Computed values

Task: estimate the DFT-r2SCAN result for MgAl2O4 in R3m.
Answer: m_h (∥ ab) 4.6 m_e

Q: What does r2SCAN+rVV10 give for triclinic C7H3Cl2NO in P-1, triclinic?
A: The m_h* (4° from a) is 3.8 m_e and the hole effective mass at 9° from the normal to the ac plane is 11 m_e.

Q: What does DFT-r2SCAN give for AlTa(PO4)2(SO4) in Cc?
A: The hole eff. mass (c direction) is 2.4 m_e and the hole mass along the b-axis is 3.2 m_e.

Q: What does r2SCAN+U give for monoclinic Sr2YFe2GaO7 in Cc, monoclinic?
A: The hole mass along the b-axis is 4.2 m_e and the hole eff. mass (c direction) is 4.4 m_e.

Q: What does r2SCAN+rVV10 give for monoclinic C3H5N5O2 in C2/c, monoclinic?
A: The a-axis hole mass m_h,a is 9.8 m_e and the hole mass along the b-axis is 11 m_e.

Q: What does DFT-r2SCAN give for monoclinic RbK5F6 in C2/m, monoclinic?
A: The effective hole mass m_h parallel to [10−1] is 6.3 m_e, the effective hole mass m_h parallel to [101] is 22 m_e and the hole mass along the b-axis is 23 m_e.

Task: estimate the r2SCAN+rVV10 result for monoclinic C8H18N2NiP2S2 in P21/c, monoclinic.
Answer: a-axis hole mass m_h,a 0.88 m_e

Task: estimate the DFT-r2SCAN result for monoclinic Ca3Cu3(AsO4)4 in C2, monoclinic.
Answer: hole mass along the b-axis 1.9 m_e

Q: What does r2SCAN+rVV10 give for orthorhombic Ba4PCl5 in Immm, orthorhombic?
A: The a-axis hole mass m_h,a is 1.6 m_e and the hole mass along the b-axis is 32 m_e.

Q: What does r2SCAN+rVV10 give for monoclinic AgC12N2H8Cl in C2, monoclinic?
A: The hole eff. mass (c direction) is 0.81 m_e, the hole mass along the b-axis is 6.0 m_e and the m_h* normal to the bc plane is 29 m_e.

Q: What does r2SCAN+U give for trigonal RaCo2F6 in P-31m, trigonal?
A: The m_h (∥ ab) is 18 m_e and the hole eff. mass (c direction) is 9.9 m_e.

Task: estimate the r2SCAN+rVV10 result for rhombohedral KNaCl2 in R-3m, rhombohedral.
Answer: m_h (∥ ab) 3.9 m_e and hole eff. mass (c direction) 3.6 m_e